Simulation summary

With PBEsol+DMFT, we obtain for tetragonal Mn₈CrVTi₆ [I4/mmm, No. 139] a Sommerfeld coefficient γ of 37.63 mJ/(mol K²).

With PBEsol+DMFT, we obtain for tetragonal PdCuP [P4/nmm, No. 129] a Sommerfeld coefficient γ of 4.182 mJ/(mol K²).